{"formula": "LiPt2", "sg": "R-3m, rhombohedral", "xc": "rev-vdW-DF2", "unit cell volume (hexagonal axes, Z = 3) [Å³]": 130.0}
{"formula": "AsGa2InSb2", "sg": "I-4m2, tetragonal", "xc": "MACE-MPA-0 (machine-learned potential)", "unit cell volume (Z = 2) [Å³]": 289.2, "volume per atom [Å³]": 24.10}
{"formula": "C7PbSi6", "sg": "I-4m2, tetragonal", "xc": "PBEsol", "unit cell volume (28 atoms) [Å³]": 315.0}
{"formula": "CoFe2Pd8", "sg": "C2/m, monoclinic", "xc": "r²SCAN", "volume of the conventional unit cell [Å³]": 315.3, "number of atoms in the cell": 22, "volume per atom [Å³]": 14.33}
{"formula": "AsIr2O5", "sg": "Immm, orthorhombic", "xc": "r2SCAN+rVV10", "unit cell volume [Å³]": 342.4, "number of atoms in the cell": 32}
{"formula": "Al4CoPt2Ta", "sg": "P4/mmm, tetragonal", "xc": "LDA", "unit-cell volume (Z = 1) [Å³]": 111.2}
{"formula": "half-Heusler TiPtSn", "sg": "F-43m", "xc": "r²SCAN", "volume of the unit cell (12 atoms) [Å³]": 237.1}
{"formula": "Pb2AlTaO6", "sg": "P4/mmm", "xc": "SevenNet-l3i5 (machine-learned potential)", "unit-cell volume (10 atoms) [Å³]": 125.9, "volume per atom [Å³]": 12.59}